Experiment gives the interface of CdS with InP a conduction band offset of 0.56 eV (InP's edge is the higher). Experiment gives the interface of InP with CdS a valence band offset of 0.77 eV (in size, (100) face, crystalline CdS on InP(100), photoemission). At the r2SCAN+rVV10 with HSE06 band edges level, F-43m CdS(100) on F-43m InP(100), fit 2 shows a valence offset (film less substrate) of -0.592 eV and a conduction offset (film less substrate) of 0.136 eV.
According to HSE06 + spin-orbit coupling, p-type transport in In4CdAs4S (R3m, #160) has a highest power factor over relaxation time (with a coefficient of at least 100 microvolt per K, 300 K) of 2.1 ×10¹⁰ W/(m K² s), a highest power factor over relaxation time (with a coefficient of at least 100 microvolt per K, 600 K) of 7.4 ×10¹⁰ W/(m K² s) and a highest power factor over relaxation time (with a coefficient of at least 100 microvolt per K, 900 K) of 17 ×10¹⁰ W/(m K² s).